crystal  symmetry  functional  calculated band gap [eV]
monoclinic TaCsB₂O₆  Cm, No. 8  hybrid DFT (HSE06)  5.01
rhombohedral Au₄Ag₉Li₃Te₈  R3, No. 146  hybrid DFT (HSE06)  0.81
AcPO4  Cmcm  DFT (r2SCAN)  5.98
cubic ordered K₂Se₀.₂₅S₀.₇₅  Pm-3m, No. 221  HSEsol  3.23